Simulation summary

Formula & Space group & Method & Remark & Result \\
\hline
double perovskite Sr2NiIrO6 & P2_1/c & r²SCAN & - & magnetization 0.48 T; E(lowest non-FM order) − E(FM) 7 meV per magnetic atom \\
Sr2ScOsO6 & C2/m & r²SCAN & - & magnetization 0.00 T; E(lowest non-FM order) − E(FM) -84 meV per magnetic atom \\
rock-salt CoO & Fm-3m & r2SCAN+U & - & magnetization 0.00 T; E(lowest non-FM order) − E(FM) -69 meV per magnetic atom \\
LiMoO2 & C2/m & r2SCAN+U & - & magnetization 0.00 T; E(lowest non-FM order) − E(FM) -597 meV per magnetic atom \\
Mn2Ir & P4/mmm & r²SCAN & the magnetic order is undecided & magnetization 0.06 T; absolute value of the spin polarization at EF 10 %; E(lowest non-FM order) − E(FM) -283 meV per magnetic atom \\
Ta2TeS4 & P-3m1 & r2SCAN+rVV10 & - & magnetization 0.12 T; absolute value of the spin polarization at EF 51 %; E(lowest non-FM order) − E(FM) 6 meV per magnetic atom \\
CuMnF4 & C2/m & r2SCAN+U & - & magnetization 0.63 T; E(lowest non-FM order) − E(FM) -63 meV per magnetic atom \\
ZnCo(SeO3)2 & P21/c & r2SCAN+U & the magnetic order is undecided & magnetization 0.31 T; E(lowest non-FM order) − E(FM) 0.0 meV per magnetic atom \\
UPdAs & P6_3/mmc & r²SCAN & - & magnetization 0.55 T; absolute value of the spin polarization at EF 95 % \\
Fe3CrO6 & P-1 & r2SCAN+U & - & magnetization 0.23 T; E(lowest non-FM order) − E(FM) -198 meV per magnetic atom \\
Ni9O8F2 & R-3m & r2SCAN+U & - & magnetization 0.00 T \\
Rh2CoGa & Fm-3m & r²SCAN & - & magnetization 0.66 T; absolute value of the spin polarization at EF 87 % \\